Calculated properties

Calculations on Sr3CuAg2As3 (R32, rhombohedral) with PET-OMAD-S (machine-learned potential) yield a unit cell volume (hexagonal axes) of 639.7 Å³ and a number of atoms in the cell of 27. With DFT (LDA), we obtain for half-Heusler MgCuBi a unit cell volume of 245.7 Å³ and a number of atoms in the cell of 12. Calculations on Sc2PdSi3 (P63/mmc) with DFT (r2SCAN) yield a volume of the conventional unit cell (Z = 4) of 406.1 Å³. With rVV10, we obtain for GaTe (R-3m, rhombohedral) a unit-cell volume (hexagonal axes, Z = 6) of 380.3 Å³.